Calculated properties

| compound | space group | theory | result |
|---|---|---|---|
| TiAl3-type TaGa3 | - | MACE-MPA-0 (machine-learned potential) | volume of the unit cell 125.5 Å³; number of atoms in the cell 8; volume per atom 15.68 Å³ |
| orthorhombic perovskite NaOsO3 | - | r2SCAN, at 300 K with vibrations | unit cell volume (20 atoms) 219.0 Å³; volume per atom 10.95 Å³ |
| SrHfCu8Ge2 | Cmmm | PET-OMAD-S (machine-learned potential) | unit cell volume (24 atoms) 348.0 Å³ |
| MgZn2Ti3O8 | C2/m | r2SCAN+U | cell volume 304.4 Å³; number of formula units Z 2 |
| NaBiAsBr | R3m | SevenNet-0+D3(BJ) (machine-learned potential) | volume of the conventional unit cell (hexagonal axes) 334.3 Å³; number of atoms in the cell 12; volume per atom 27.86 Å³ |
| NiCu3 | R-3m | PET-OMAD-S (machine-learned potential) | conventional cell volume (hexagonal axes) 132.1 Å³; number of formula units Z 3 |
| InGa3N2As2 | R3m | r2SCAN+SOC | cell volume V (hexagonal axes) 428.6 Å³; number of formula units Z 3 |
| Er5Si3 | P63/mcm | DFT-r2SCAN | unit cell volume 376.3 Å³; number of atoms in the cell 16; volume per atom 23.52 Å³ |